## CuBaSF in P4/nmm, No. 129, substitutional oxygen impurity at the fluorine site (O_F), at the defect's most favorable μ limit
r2SCAN with HSE06 band edges results
ΔEf(q = 0) with the Fermi energy at the VBM: 1.63 eV
ΔEf(q = -1) with the Fermi energy at the VBM: 1.75 eV

## MoErO4F in P2_1/c, No. 14, missing erbium atom (v_Er), at the defect's most favorable μ limit
r2SCAN with HSE06 band edges results
ΔEf(q = +2) with the Fermi energy at the VBM: 4.42 eV
ΔEf(q = +1) with the Fermi energy at the VBM: 5.07 eV
ΔEf(q = 0) with the Fermi energy at the VBM: 7.15 eV
ΔEf(q = -1) with the Fermi energy at the VBM: 8.54 eV
ΔEf(q = -2) with the Fermi energy at the VBM: 10.30 eV
ΔEf(q = -3) with the Fermi energy at the VBM: 12.62 eV

## Ga5Lu3O12 garnet, substitutional magnesium impurity at the lutetium site (Mg_Lu), at the defect's most favorable μ limit
r2SCAN with HSE06 band edges results
remark: further charges may be stable
ΔEf(q = +1) with the Fermi energy at the VBM: 3.09 eV
ΔEf(q = 0) with the Fermi energy at the VBM: 2.53 eV
ΔEf(q = -1) with the Fermi energy at the VBM: 3.78 eV

## Ca4GeN4 in P21/c, Ca vacancy, site 4e at 0.35 0.66 0.23, in the growth that favours it most
r2SCAN with HSE06 band edges results
ΔEf(q = +1) with the Fermi energy at the VBM: 3.02 eV
ΔEf(q = -1) with the Fermi energy at the VBM: 5.02 eV
ΔEf(q = -2) with the Fermi energy at the VBM: 6.18 eV